DFT results

| compound | symmetry | case | theory | remark | result |
|---|---|---|---|---|---|
| zircon-type YAsO4 | I41/amd | N on O's site | hybrid DFT (HSE06) | - | transition level above valence band (+1/0) 1.41 eV; transition level below conduction band (+1/0) 4.70 eV; transition level above valence band (0/-1) 2.99 eV; transition level below conduction band (0/-1) 3.13 eV |
| MgSnAsP | I212121 | vacancy on the phosphorus sublattice | DD-RSH-CAM | - | transition level above valence band (+1/0) 0.85 eV; transition level below conduction band (+1/0) 1.01 eV; transition level above valence band (0/-1) 1.06 eV; transition level below conduction band (0/-1) 0.80 eV |
| Li4UO5 | I4/m | zinc incorporated on the lithium sublattice | hybrid DFT (HSE06) | - | transition level above valence band (+1/0) 2.85 eV; transition level below conduction band (+1/0) 1.18 eV |
| AgBiF4 | P4/mmm | interstitial H | DD-RSH-CAM | - | transition level above valence band (+1/-1) 4.93 eV; transition level below conduction band (+1/-1) 1.17 eV |
| Bi2In4S9 | P-3c1 | tin incorporated on the bismuth sublattice | hybrid DFT (HSE06) | further charges may be stable | transition level above valence band (+1/-1) 1.22 eV; transition level below conduction band (+1/-1) 0.73 eV |
| NaPO3NH3 | P63 | sulfur incorporated on the nitrogen sublattice | DD-RSH-CAM | - | transition level above valence band (+1/-1) 6.29 eV; transition level below conduction band (+1/-1) 3.70 eV |
| Cs3Tb2DyS6 | C2/m | vacancy on the sulfur sublattice, site 4i at 0.23 0 0.68 | hybrid DFT (HSE06) | further charges may be stable; 4f levels left out | transition level above valence band (+2/+1) 2.05 eV; transition level below conduction band (+2/+1) 0.95 eV; transition level above valence band (+1/0) 2.97 eV; transition level below conduction band (+1/0) 0.02 eV |
| SrMg2N2 | P-3m1 | vacancy on the nitrogen sublattice | hybrid DFT (HSE06) | further charges may be stable | transition level above valence band (+3/+2) 0.18 eV; transition level below conduction band (+3/+2) 2.73 eV; transition level above valence band (+2/+1) 0.97 eV; transition level below conduction band (+2/+1) 1.94 eV; transition level above valence band (+1/0) 2.90 eV; transition level below conduction band (+1/0) 0.01 eV |
| HfSiO4 | I41/amd | F on O's site | DFT (r2SCAN) | the host may rearrange around F_O(-1) | transition level above valence band (+1/-1) 4.65 eV |
| MgSiO3 orthopyroxene | - | fluorine incorporated on the oxygen sublattice, site 8c at 0.19 0.57 0.98 | r²SCAN with HSE06 band edges | - | transition level above valence band (+1/-1) 5.62 eV; transition level below conduction band (+1/-1) 1.14 eV |
| Ba13Sn8Si6As22 | I-42m | vacancy on the tin sublattice | r²SCAN+rVV10 with HSE06 band edges | - | transition level above valence band (+2/+1) 0.20 eV; transition level below conduction band (+2/+1) 0.98 eV; transition level above valence band (+1/0) 0.26 eV; transition level below conduction band (+1/0) 0.92 eV; transition level above valence band (0/-2) 0.66 eV; transition level below conduction band (0/-2) 0.51 eV |
| SrYF5 | C2/c | vacancy on the fluorine sublattice, site 8f at 0.24 0.46 0.6 | r²SCAN with HSE06 band edges | further charges may be stable | transition level above valence band (+1/0) 7.41 eV; transition level below conduction band (+1/0) 2.08 eV; transition level above valence band (0/-1) 8.28 eV; transition level below conduction band (0/-1) 1.21 eV |
| Sr2YAlTe5 | Cmc21 | vacancy on the aluminum sublattice | r²SCAN+rVV10 with HSE06 band edges | - | transition level above valence band (+2/+1) 0.12 eV; transition level below conduction band (+2/+1) 1.64 eV; transition level above valence band (+1/-1) 0.52 eV; transition level below conduction band (+1/-1) 1.24 eV; transition level above valence band (-1/-2) 1.13 eV; transition level below conduction band (-1/-2) 0.64 eV |
| 2H-WSe2 | P63/mmc | tungsten–selenium divacancy (V(W)–V(Se)) | hybrid DFT (HSE06) | v_Se–v_W(-3) may not be converged; the host may rearrange around v_Se–v_W(-2) | transition level above valence band (-2/-3) 1.43 eV; transition level below conduction band (-2/-3) 0.02 eV |
| ordered Hg0.5Cd0.5S | Pmn21 | lithium incorporated on the mercury sublattice | DD-RSH-CAM | - | transition level above valence band (+1/-1) 0.59 eV; transition level below conduction band (+1/-1) 1.01 eV |
| glassy Sc2O3 | - | sodium at an interstitial site, mean over sites | DFT (r2SCAN) | the same calculation in HSE06 failed its lab check; a learned potential made the glass | transition level above valence band (+1/0) 3.94 eV |